Simulation summary

Calculations on WGeSi (I4mm) with MACE-MPA-0 (machine-learned potential) yield a cell volume (Z = 2) of 86.48 Å³.

With r2SCAN+rVV10, we obtain for Cu₂SnPS₄F (C2) a cell volume of 672.5 Å³, a number of formula units Z of 4 and a volume per atom of 18.68 Å³.

With r²SCAN, we obtain for mercuric selenide (R3̄) a cell volume (hexagonal axes) of 1252 Å³ and a number of atoms in the cell of 36.

Calculations on SnSeS (P2/m) with PET-OMAD-S+D3(BJ) (machine-learned potential) (remark: doubtful: it relaxed to a cell whose proportions differ from the given one's by over 8%) yield a cell volume (Z = 2) of 134.1 Å³.